Within r2SCAN+rVV10, Cs₃La₂CeTe₆ in #12 is found to have a magnetization of 0.023 T.
Within r2SCAN+U, Ce₄WO₁₀ in #87 is found to have a magnetization of 0.12 T.
Within r2SCAN+rVV10, Tl3Cu2Br4Cl2 in I4/mmm is found to have a magnetization of 0.010 T and a spin polarization of the density of states at the Fermi level of -9 %.
Rb4IrO6 in R-3c was studied in r²SCAN, where its magnetization equals 0.055 T and its spin polarization of the density of states at the Fermi level equals 99 %.
Within r2SCAN+U, Sr₂FePdO₆ in #148 is found to have a magnetization of 0.097 T and a spin polarization of the density of states at the Fermi level of -83 %.
Within r²SCAN, YHfCo₁₀ in #47 is found to have a magnetization of 1.13 T and a spin polarization of the density of states at the Fermi level of -49 %.
RhPt₆Au in #12 was studied in r²SCAN, where its magnetization equals 0.33 T and its spin polarization of the density of states at the Fermi level equals -22 %.
MnFeGa in #194 was studied in r²SCAN, where its magnetization equals 1.75 T and its spin polarization of the density of states at the Fermi level equals 70 %.